Computed values

Pd6Mg5Sb (#65); DFT-r2SCAN; absorptive part of the interband relative permittivity at 0.5 eV: 78; absorptive part of the interband relative permittivity at 0.75 eV: 47; absorptive part of the interband relative permittivity at 1 eV: 28; absorptive part of the interband relative permittivity at 1.25 eV: 15; absorptive part of the interband relative permittivity at 1.5 eV: 11; absorptive part of the interband relative permittivity at 2 eV: 7.4
Mg2CaSr4 (#166); DFT-r2SCAN; absorptive part of the interband relative permittivity at 0.5 eV: 76; absorptive part of the interband relative permittivity at 0.75 eV: 37; absorptive part of the interband relative permittivity at 1 eV: 22; absorptive part of the interband relative permittivity at 1.25 eV: 14; absorptive part of the interband relative permittivity at 1.5 eV: 9.6; absorptive part of the interband relative permittivity at 2 eV: 5.1
Ga2PdNiLa (#129); DFT-r2SCAN; absorptive part of the interband relative permittivity at 0.5 eV: 98; absorptive part of the interband relative permittivity at 0.75 eV: 60; absorptive part of the interband relative permittivity at 1 eV: 35; absorptive part of the interband relative permittivity at 1.25 eV: 23; absorptive part of the interband relative permittivity at 1.5 eV: 15; absorptive part of the interband relative permittivity at 2 eV: 15
Al3Hf3C5 (#194); DFT-r2SCAN; absorptive part of the interband relative permittivity at 0.5 eV: 0.00; absorptive part of the interband relative permittivity at 0.75 eV: 0.00; absorptive part of the interband relative permittivity at 1 eV: 0.01; absorptive part of the interband relative permittivity at 1.25 eV: 0.33; absorptive part of the interband relative permittivity at 1.5 eV: 5.2; absorptive part of the interband relative permittivity at 2 eV: 12
PdSe (P63/mmc); DFT-r2SCAN; absorptive part of the interband relative permittivity at 3 eV: 4.8; absorptive part of the interband relative permittivity at 5 eV: 4.7
Na2B29 (#44); DFT-r2SCAN; absorptive part of the interband relative permittivity at 0.5 eV: 16; absorptive part of the interband relative permittivity at 0.75 eV: 3.7; absorptive part of the interband relative permittivity at 1 eV: 2.4; absorptive part of the interband relative permittivity at 1.25 eV: 2.5; absorptive part of the interband relative permittivity at 1.5 eV: 2.3; absorptive part of the interband relative permittivity at 2 eV: 2.8
PdLa2Si (#38); DFT-r2SCAN; absorptive part of the interband relative permittivity at 0.5 eV: 52; absorptive part of the interband relative permittivity at 0.75 eV: 50; absorptive part of the interband relative permittivity at 1 eV: 35; absorptive part of the interband relative permittivity at 1.25 eV: 30; absorptive part of the interband relative permittivity at 1.5 eV: 24; absorptive part of the interband relative permittivity at 2 eV: 16
Rh2Sc7Se2 (#44); DFT-r2SCAN; absorptive part of the interband relative permittivity at 3 eV: 11; absorptive part of the interband relative permittivity at 5 eV: 7.5
PtSrGe3 (#107); DFT-r2SCAN; absorptive part of the interband relative permittivity at 3 eV: 18; absorptive part of the interband relative permittivity at 5 eV: 7.6
CoFeGe4 (#65); DFT-r2SCAN; absorptive part of the interband relative permittivity at 0.5 eV: 5.8; absorptive part of the interband relative permittivity at 0.75 eV: 3.2; absorptive part of the interband relative permittivity at 1 eV: 3.4; absorptive part of the interband relative permittivity at 1.25 eV: 4.7; absorptive part of the interband relative permittivity at 1.5 eV: 9.0; absorptive part of the interband relative permittivity at 2 eV: 12
Zr2N (#166); DFT-r2SCAN; absorptive part of the interband relative permittivity at 3 eV: 13; absorptive part of the interband relative permittivity at 5 eV: 5.2
Ga4Zn3Ag (#12); DFT-r2SCAN; absorptive part of the interband relative permittivity at 0.5 eV: 164; absorptive part of the interband relative permittivity at 0.75 eV: 103; absorptive part of the interband relative permittivity at 1 eV: 70; absorptive part of the interband relative permittivity at 1.25 eV: 54; absorptive part of the interband relative permittivity at 1.5 eV: 40; absorptive part of the interband relative permittivity at 2 eV: 31
NiCo2Te6 (P-31m); r2SCAN+rVV10; absorptive part of the interband relative permittivity at 3 eV: 9.8; absorptive part of the interband relative permittivity at 5 eV: 6.8
Pt5MgAs (#123); DFT-r2SCAN; absorptive part of the interband relative permittivity at 3 eV: 14; absorptive part of the interband relative permittivity at 5 eV: 6.5
Rh6LaSi4 (#187); DFT-r2SCAN; absorptive part of the interband relative permittivity at 3 eV: 15; absorptive part of the interband relative permittivity at 5 eV: 8.4
MnTaZr2 (#99); DFT-r2SCAN; absorptive part of the interband relative permittivity at 0.5 eV: 87; absorptive part of the interband relative permittivity at 0.75 eV: 54; absorptive part of the interband relative permittivity at 1 eV: 40; absorptive part of the interband relative permittivity at 1.25 eV: 36; absorptive part of the interband relative permittivity at 1.5 eV: 34; absorptive part of the interband relative permittivity at 2 eV: 27
Y3RuRh2 (Cmmm); DFT-r2SCAN; absorptive part of the interband relative permittivity at 3 eV: 9.1; absorptive part of the interband relative permittivity at 5 eV: 9.4
Sc2Ni6C (Fm-3m); DFT-r2SCAN; absorptive part of the interband relative permittivity at 0.5 eV: 104; absorptive part of the interband relative permittivity at 0.75 eV: 41; absorptive part of the interband relative permittivity at 1 eV: 24; absorptive part of the interband relative permittivity at 1.25 eV: 19; absorptive part of the interband relative permittivity at 1.5 eV: 21; absorptive part of the interband relative permittivity at 2 eV: 19
YbRhIn4 (Pmma); DFT-r2SCAN; absorptive part of the interband relative permittivity at 0.5 eV: 52; absorptive part of the interband relative permittivity at 0.75 eV: 24; absorptive part of the interband relative permittivity at 1 eV: 29; absorptive part of the interband relative permittivity at 1.25 eV: 30; absorptive part of the interband relative permittivity at 1.5 eV: 34; absorptive part of the interband relative permittivity at 2 eV: 33
CeMnH5 (Cmcm); DFT-r2SCAN; absorptive part of the interband relative permittivity at 3 eV: 4.7; absorptive part of the interband relative permittivity at 5 eV: 6.2
Bi2AgBa2 (#12); r2SCAN+rVV10; absorptive part of the interband relative permittivity at 3 eV: 10; absorptive part of the interband relative permittivity at 5 eV: 5.6
MgCoB4 (Pbam); DFT-r2SCAN; absorptive part of the interband relative permittivity at 0.5 eV: 12; absorptive part of the interband relative permittivity at 0.75 eV: 14; absorptive part of the interband relative permittivity at 1 eV: 13; absorptive part of the interband relative permittivity at 1.25 eV: 14; absorptive part of the interband relative permittivity at 1.5 eV: 12; absorptive part of the interband relative permittivity at 2 eV: 15
GaZnZrSc (#216); DFT-r2SCAN; absorptive part of the interband relative permittivity at 3 eV: 14; absorptive part of the interband relative permittivity at 5 eV: 6.0
CrMo4Nb3 (#123); DFT-r2SCAN; absorptive part of the interband relative permittivity at 3 eV: 20; absorptive part of the interband relative permittivity at 5 eV: 17
Ga3In2Pd (#194); DFT-r2SCAN; absorptive part of the interband relative permittivity at 0.5 eV: 143; absorptive part of the interband relative permittivity at 0.75 eV: 92; absorptive part of the interband relative permittivity at 1 eV: 95; absorptive part of the interband relative permittivity at 1.25 eV: 76; absorptive part of the interband relative permittivity at 1.5 eV: 53; absorptive part of the interband relative permittivity at 2 eV: 26
Ca3Cu2Au9 (Immm); DFT-r2SCAN; absorptive part of the interband relative permittivity at 3 eV: 7.5; absorptive part of the interband relative permittivity at 5 eV: 4.9
RuTmB2 (#62); DFT-r2SCAN; absorptive part of the interband relative permittivity at 0.5 eV: 45; absorptive part of the interband relative permittivity at 0.75 eV: 22; absorptive part of the interband relative permittivity at 1 eV: 17; absorptive part of the interband relative permittivity at 1.25 eV: 18; absorptive part of the interband relative permittivity at 1.5 eV: 23; absorptive part of the interband relative permittivity at 2 eV: 22
Ag2MgSr (#194); DFT-r2SCAN; absorptive part of the interband relative permittivity at 0.5 eV: 77; absorptive part of the interband relative permittivity at 0.75 eV: 43; absorptive part of the interband relative permittivity at 1 eV: 21; absorptive part of the interband relative permittivity at 1.25 eV: 11; absorptive part of the interband relative permittivity at 1.5 eV: 7.1; absorptive part of the interband relative permittivity at 2 eV: 4.9
La6ZnGa5 (Immm); DFT-r2SCAN; absorptive part of the interband relative permittivity at 0.5 eV: 19; absorptive part of the interband relative permittivity at 0.75 eV: 24; absorptive part of the interband relative permittivity at 1 eV: 41; absorptive part of the interband relative permittivity at 1.25 eV: 46; absorptive part of the interband relative permittivity at 1.5 eV: 37; absorptive part of the interband relative permittivity at 2 eV: 25
RuZrSc (#46); DFT-r2SCAN; absorptive part of the interband relative permittivity at 0.5 eV: 79; absorptive part of the interband relative permittivity at 0.75 eV: 45; absorptive part of the interband relative permittivity at 1 eV: 40; absorptive part of the interband relative permittivity at 1.25 eV: 35; absorptive part of the interband relative permittivity at 1.5 eV: 28; absorptive part of the interband relative permittivity at 2 eV: 19
EuLiAsS3 (#14); DFT-r2SCAN; absorptive part of the interband relative permittivity at 0.5 eV: 5.7; absorptive part of the interband relative permittivity at 0.75 eV: 4.6; absorptive part of the interband relative permittivity at 1 eV: 3.4; absorptive part of the interband relative permittivity at 1.25 eV: 2.1; absorptive part of the interband relative permittivity at 1.5 eV: 1.6; absorptive part of the interband relative permittivity at 2 eV: 1.2
Fe2Rh4ZnAl (P4/mmm); DFT-r2SCAN; absorptive part of the interband relative permittivity at 3 eV: 20; absorptive part of the interband relative permittivity at 5 eV: 6.1